First-principles data

We ran r2SCAN+rVV10 on Mg$_{2}$Al$_{2}$Se$_{4}$S (P-3m1) and found that its total (electronic + ionic) dielectric constant ε$_{0}$ for screening of a point charge is 9.4.